Compound & Space group & Functional & Result \\
\hline
trigonal InCrF₃ & P3₁21, #152 & r2SCAN+rVV10 & cell volume (Z = 3) 223.5 Å³ \\
Pt4Al & I4/m & EAM (force field) & cell volume 150.1 Å³; number of formula units Z 2 \\
platinum (Pt) & - & DFT-r2SCAN & unit cell volume (4 atoms) 61.16 Å³ \\
rhombohedral ThCoH₆ & R-3m, #166 & DFT-r2SCAN & unit cell volume (hexagonal axes, Z = 3) 201.4 Å³; volume per atom 8.390 Å³ \\
rhombohedral GaAl₄As₅ & R3m, #160 & GFN1-xTB (tight binding) & cell volume (hexagonal axes) 664.2 Å³; number of formula units Z 3; volume per atom 22.14 Å³ \\
monoclinic Pd₂Cu₃Ag₂ & C2/m, #12 & DFT-r2SCAN & unit cell volume 198.0 Å³; number of formula units Z 2; volume per atom 14.14 Å³ \\
tetragonal ordered GaP₀.₈Sb₀.₂ & I-4m2, #119 & PET-OMAD-S (machine-learned potential) & unit-cell volume (20 atoms) 431.7 Å³; volume per atom 21.58 Å³ \\
trigonal SrAg₂Se₂ & P-3m1, #164 & DFT-PBEsol & unit-cell volume 118.5 Å³; number of atoms in the cell 5 \\